First-principles data

[a thermal average over PBEsol's bands (fitted to HSE06's)] zinc-blende BeS (F-43m): electron conductivity effective mass (HSE06) = 0.366 m₀